First-principles data

r2SCAN predicts that Ta3Mn (P4/mmm) has a unit cell volume of 64.62 Å³ and a number of atoms in the cell of 4.
r²SCANh predicts that Ag3AuIn2(SO4)6 (P-1) has a unit cell volume (Z = 1) of 494.6 Å³.
HISS predicts that K2AgAuS2 (Amm2) has a unit cell volume of 310.0 Å³ and a number of atoms in the cell of 12.
r2SCAN gives NaBaTeF (P4/nmm) a unit cell volume of 220.9 Å³ and a number of formula units Z of 2.
r2SCAN predicts that Y2Pt6B (R-3m) has a unit cell volume (hexagonal axes, 27 atoms) of 441.7 Å³.
MACE-MPA-0 (machine-learned potential) gives Au5Li (P4/mmm) a unit cell volume of 103.7 Å³ and a number of atoms in the cell of 6.
HSE06 gives LaW2Si2C (P4/mmm) a unit cell volume (6 atoms) of 97.14 Å³.
PBEsol predicts that Ti6Nb2PdPt3 (I4mm) has a unit cell volume (24 atoms) of 377.4 Å³.
PBEsol gives ordered Sn0.75Si0.25O2 (Immm) a unit cell volume (24 atoms) of 265.9 Å³.
PBEsol predicts that W2Al (P63/mmc) has a unit cell volume of 91.12 Å³ and a number of atoms in the cell of 6.
r2SCAN predicts that Sc2Pd12BiSb (I4/mmm) has a unit cell volume (Z = 2) of 519.4 Å³.
PBEsol+D3 predicts that Ca4MgZnO6 (C2/m) has a unit cell volume of 286.5 Å³, a number of formula units Z of 2 and a volume per atom of 11.94 Å³.